Calculated properties

## AuBa₂O₄Sc [P4/mmm]
r²SCAN results
vibrational free energy (50 K): 46 meV/atom
vibrational free energy (100 K): 43 meV/atom
vibrational free energy (200 K): 26 meV/atom
vibrational free energy (298 K): 0.0 meV/atom
vibrational free energy (600 K): -119 meV/atom
vibrational free energy (1000 K): -335 meV/atom

## BaCoN₃ [C2/m]
r²SCAN results
vibrational free energy (50 K): 73 meV/atom
vibrational free energy (100 K): 70 meV/atom
vibrational free energy (200 K): 55 meV/atom
vibrational free energy (298 K): 32 meV/atom
vibrational free energy (600 K): -73 meV/atom
vibrational free energy (1000 K): -267 meV/atom

## AuIrS₂ [R3̄m]
r²SCAN results
vibrational free energy (50 K): 44 meV/atom
vibrational free energy (100 K): 40 meV/atom
vibrational free energy (200 K): 23 meV/atom
vibrational free energy (298 K): -3 meV/atom
vibrational free energy (600 K): -124 meV/atom
vibrational free energy (1000 K): -342 meV/atom

## BeIn₂S₄ [I4̄2m]
r²SCAN results
vibrational free energy (50 K): 46 meV/atom
vibrational free energy (100 K): 43 meV/atom
vibrational free energy (200 K): 27 meV/atom
vibrational free energy (298 K): 3 meV/atom
vibrational free energy (600 K): -112 meV/atom
vibrational free energy (1000 K): -322 meV/atom

## helium [Fm3̄m]
r2SCAN+rVV10 results
vibrational free energy (50 K): -17 meV/atom
vibrational free energy (100 K): -52 meV/atom
vibrational free energy (200 K): -140 meV/atom
vibrational free energy (298 K): -239 meV/atom
vibrational free energy (600 K): -590 meV/atom
vibrational free energy (1000 K): -1115 meV/atom

## P₄SiSr₄ [P4₂/nmc]
r2SCAN+rVV10 results
vibrational free energy (50 K): 35 meV/atom
vibrational free energy (100 K): 31 meV/atom
vibrational free energy (200 K): 13 meV/atom
vibrational free energy (298 K): -16 meV/atom
vibrational free energy (600 K): -145 meV/atom
vibrational free energy (1000 K): -375 meV/atom

## PdRb₂Se₂ [Immm]
r2SCAN+rVV10 results
vibrational free energy (50 K): 20 meV/atom
vibrational free energy (100 K): 13 meV/atom
vibrational free energy (200 K): -15 meV/atom
vibrational free energy (298 K): -55 meV/atom
vibrational free energy (600 K): -220 meV/atom
vibrational free energy (1000 K): -500 meV/atom

## FO₃VZn [P2₁/m]
r²SCAN results
vibrational free energy (50 K): 67 meV/atom
vibrational free energy (100 K): 65 meV/atom
vibrational free energy (200 K): 55 meV/atom
vibrational free energy (298 K): 38 meV/atom
vibrational free energy (600 K): -51 meV/atom
vibrational free energy (1000 K): -225 meV/atom

## Cs₃H₉Ir₂ [P6₃/mmc]
r²SCAN results
vibrational free energy (50 K): 137 meV/atom
vibrational free energy (100 K): 132 meV/atom
vibrational free energy (200 K): 117 meV/atom
vibrational free energy (298 K): 97 meV/atom
vibrational free energy (600 K): 10 meV/atom
vibrational free energy (1000 K): -150 meV/atom

## CuLaS₂ [P2₁/c]
r²SCAN results
vibrational free energy (50 K): 31 meV/atom
vibrational free energy (100 K): 27 meV/atom
vibrational free energy (200 K): 7 meV/atom
vibrational free energy (298 K): -23 meV/atom
vibrational free energy (600 K): -159 meV/atom
vibrational free energy (1000 K): -399 meV/atom

## As₃GaIn₂ [I4̄m2]
r2SCAN+rVV10 results
vibrational free energy (50 K): 28 meV/atom
vibrational free energy (100 K): 23 meV/atom
vibrational free energy (200 K): 2 meV/atom
vibrational free energy (298 K): -31 meV/atom
vibrational free energy (600 K): -174 meV/atom
vibrational free energy (1000 K): -424 meV/atom

## AgBiO₂ [P2₁/m]
r2SCAN+rVV10 results
vibrational free energy (50 K): 45 meV/atom
vibrational free energy (100 K): 40 meV/atom
vibrational free energy (200 K): 23 meV/atom
vibrational free energy (298 K): -5 meV/atom
vibrational free energy (600 K): -127 meV/atom
vibrational free energy (1000 K): -348 meV/atom

## Ga₂HgSe₂ [R3̄m]
r2SCAN+rVV10 results
remark: At 298 K the displacement of Hg is too large for harmonic theory to hold
vibrational free energy (50 K): 22 meV/atom
vibrational free energy (100 K): 13 meV/atom
vibrational free energy (200 K): -19 meV/atom
vibrational free energy (298 K): -61 meV/atom
vibrational free energy (600 K): -234 meV/atom
vibrational free energy (1000 K): -523 meV/atom

## La₆O₁₂W [R3̄]
r²SCAN results
vibrational free energy (50 K): 53 meV/atom
vibrational free energy (100 K): 51 meV/atom
vibrational free energy (200 K): 39 meV/atom
vibrational free energy (298 K): 18 meV/atom
vibrational free energy (600 K): -84 meV/atom
vibrational free energy (1000 K): -277 meV/atom

## MgMnSe₂ [R3m]
r2SCAN+rVV10 results
vibrational free energy (50 K): 31 meV/atom
vibrational free energy (100 K): 26 meV/atom
vibrational free energy (298 K): -26 meV/atom
vibrational free energy (600 K): -165 meV/atom
vibrational free energy (1000 K): -409 meV/atom

## C16H12N2O2 [P-1]
r2SCAN+rVV10 results
vibrational free energy (50 K): 211 meV/atom
vibrational free energy (100 K): 210 meV/atom
vibrational free energy (200 K): 205 meV/atom
vibrational free energy (298 K): 198 meV/atom
vibrational free energy (600 K): 157 meV/atom
vibrational free energy (1000 K): 67 meV/atom

## Sc4TiN5 [I4/mmm]
r²SCAN results
vibrational free energy (50 K): 72 meV/atom
vibrational free energy (100 K): 71 meV/atom
vibrational free energy (200 K): 66 meV/atom
vibrational free energy (298 K): 54 meV/atom
vibrational free energy (600 K): -18 meV/atom
vibrational free energy (1000 K): -168 meV/atom

## GeLaSc [I4/mmm]
r²SCAN results
vibrational free energy (50 K): 24 meV/atom
vibrational free energy (100 K): 19 meV/atom
vibrational free energy (200 K): -4 meV/atom
vibrational free energy (298 K): -38 meV/atom
vibrational free energy (600 K): -188 meV/atom
vibrational free energy (1000 K): -445 meV/atom

## CdHg₂Se₃ [Cc]
r2SCAN+rVV10 results
vibrational free energy (50 K): 17 meV/atom
vibrational free energy (100 K): 7 meV/atom
vibrational free energy (200 K): -27 meV/atom
vibrational free energy (298 K): -73 meV/atom
vibrational free energy (600 K): -257 meV/atom
vibrational free energy (1000 K): -561 meV/atom

## AgRbSe₃Th [Cmcm]
r2SCAN+rVV10 results
vibrational free energy (50 K): 19 meV/atom
vibrational free energy (100 K): 12 meV/atom
vibrational free energy (200 K): -16 meV/atom
vibrational free energy (298 K): -56 meV/atom
vibrational free energy (600 K): -224 meV/atom
vibrational free energy (1000 K): -506 meV/atom

## AsGaSr [Pnma]
r2SCAN+rVV10 results
vibrational free energy (50 K): 24 meV/atom
vibrational free energy (100 K): 18 meV/atom
vibrational free energy (200 K): -5 meV/atom
vibrational free energy (298 K): -40 meV/atom
vibrational free energy (600 K): -191 meV/atom
vibrational free energy (1000 K): -452 meV/atom

## CsO₂Tl [R3̄m]
r²SCAN results
vibrational free energy (50 K): 36 meV/atom
vibrational free energy (100 K): 31 meV/atom
vibrational free energy (200 K): 11 meV/atom
vibrational free energy (298 K): -19 meV/atom
vibrational free energy (600 K): -152 meV/atom
vibrational free energy (1000 K): -387 meV/atom

## Ag₂S₅Sr₂Zr [C2/m]
r²SCAN results
vibrational free energy (50 K): 28 meV/atom
vibrational free energy (100 K): 23 meV/atom
vibrational free energy (200 K): 0.0 meV/atom
vibrational free energy (298 K): -33 meV/atom
vibrational free energy (600 K): -179 meV/atom
vibrational free energy (1000 K): -431 meV/atom

## C14H12CdN8S2 [P-1]
r2SCAN+rVV10 results
vibrational free energy (50 K): 187 meV/atom
vibrational free energy (100 K): 185 meV/atom
vibrational free energy (200 K): 178 meV/atom
vibrational free energy (298 K): 166 meV/atom
vibrational free energy (600 K): 109 meV/atom
vibrational free energy (1000 K): -6 meV/atom